Computed values

crystal & space group & case & theory & remark & self-trapping energy [eV] \\
\hline
orthorhombic perovskite SrSnO$_3$ & Pnma, no. 62 & electron self-trapping & r²SCAN & no self-trapped carrier was found & 0.00 \\
ordered Hg$_{0.5}$Zn$_{0.5}$Se & Pna2$_1$, no. 33 & electron self-trapping & r²SCAN+rVV10 & no self-trapped carrier was found & 0.00 \\